CdCo(AsO4)(OH) (Pnma)
functional: r2SCAN+U
centroid of the Cd-projected phonon DOS: 103 cm^-1
centroid of the Co-projected phonon DOS: 216 cm^-1
centroid of the H-projected phonon DOS: 1703 cm^-1
centroid of the As-projected phonon DOS: 322 cm^-1
centroid of the O-projected phonon DOS: 446 cm^-1

V2SrO6 (Pnma)
functional: DFT (r2SCAN)
centroid of the Sr-projected phonon DOS: 129 cm^-1
centroid of the V-projected phonon DOS: 376 cm^-1
centroid of the O-projected phonon DOS: 442 cm^-1

KFeH2P2O6 (P63mc)
functional: r2SCAN+U
centroid of the K-projected phonon DOS: 107 cm^-1
centroid of the Fe-projected phonon DOS: 248 cm^-1
centroid of the H-projected phonon DOS: 1486 cm^-1
centroid of the P-projected phonon DOS: 586 cm^-1
centroid of the O-projected phonon DOS: 475 cm^-1

Ta3P6TeO24 (R3)
functional: DFT (r2SCAN)
centroid of the Ta-projected phonon DOS: 179 cm^-1
centroid of the P-projected phonon DOS: 642 cm^-1
centroid of the Te-projected phonon DOS: 156 cm^-1
centroid of the O-projected phonon DOS: 489 cm^-1

Mn2CaPN (Cmcm)
functional: DFT (r2SCAN)
centroid of the Ca-projected phonon DOS: 198 cm^-1
centroid of the Mn-projected phonon DOS: 217 cm^-1
centroid of the P-projected phonon DOS: 279 cm^-1
centroid of the N-projected phonon DOS: 449 cm^-1

Li2Ga2GeS6 (Fdd2)
functional: DFT (r2SCAN)
centroid of the Li-projected phonon DOS: 210 cm^-1
centroid of the Ga-projected phonon DOS: 186 cm^-1
centroid of the Ge-projected phonon DOS: 211 cm^-1
centroid of the S-projected phonon DOS: 249 cm^-1

KMgP (P4/nmm)
functional: DFT (r2SCAN)
centroid of the K-projected phonon DOS: 112 cm^-1
centroid of the Mg-projected phonon DOS: 247 cm^-1
centroid of the P-projected phonon DOS: 223 cm^-1

Na2TiOS2 (P21/c)
functional: DFT (r2SCAN)
centroid of the Na-projected phonon DOS: 149 cm^-1
centroid of the Ti-projected phonon DOS: 326 cm^-1
centroid of the O-projected phonon DOS: 406 cm^-1
centroid of the S-projected phonon DOS: 213 cm^-1

Fe3F8·2H2O (P-1)
functional: r2SCAN+U
centroid of the Fe-projected phonon DOS: 256 cm^-1
centroid of the O-projected phonon DOS: 391 cm^-1
centroid of the H-projected phonon DOS: 1687 cm^-1
centroid of the F-projected phonon DOS: 283 cm^-1

K3VO8 (I-42m)
functional: DFT (r2SCAN)
centroid of the K-projected phonon DOS: 125 cm^-1
centroid of the V-projected phonon DOS: 391 cm^-1
centroid of the O-projected phonon DOS: 406 cm^-1

Y3InC (Pm-3m)
functional: DFT (r2SCAN)
⟨ωph⟩: 188 cm^-1
TD derived from the average phonon frequency: 361 K
max. phononic bandgap width: 71 cm^-1
zero-point vibrational energy: 35.0 meV/atom
specific heat cv at 298 K: 0.289 J/g·K

Fe3BO3F3 (P63/m)
functional: r2SCAN+U
centroid of the Fe-projected phonon DOS: 207 cm^-1
centroid of the B-projected phonon DOS: 884 cm^-1
centroid of the O-projected phonon DOS: 486 cm^-1
centroid of the F-projected phonon DOS: 291 cm^-1

AlBa3S4Cl (Pnma)
functional: r2SCAN+rVV10
centroid of the Ba-projected phonon DOS: 84 cm^-1
centroid of the Al-projected phonon DOS: 360 cm^-1
centroid of the S-projected phonon DOS: 213 cm^-1
centroid of the Cl-projected phonon DOS: 127 cm^-1

Ni6Lu3Si2 (Im-3m)
functional: DFT (r2SCAN)
centroid of the Lu-projected phonon DOS: 108 cm^-1
centroid of the Ni-projected phonon DOS: 189 cm^-1
centroid of the Si-projected phonon DOS: 295 cm^-1

SnS2O6F2 (P21/c)
functional: r2SCAN+rVV10
centroid of the Sn-projected phonon DOS: 96 cm^-1
centroid of the S-projected phonon DOS: 678 cm^-1
centroid of the O-projected phonon DOS: 503 cm^-1
centroid of the F-projected phonon DOS: 339 cm^-1

NH4BAsO4F (Cc)
functional: r2SCAN+rVV10
centroid of the N-projected phonon DOS: 640 cm^-1
centroid of the H-projected phonon DOS: 1753 cm^-1
centroid of the B-projected phonon DOS: 851 cm^-1
centroid of the As-projected phonon DOS: 330 cm^-1
centroid of the O-projected phonon DOS: 517 cm^-1
centroid of the F-projected phonon DOS: 354 cm^-1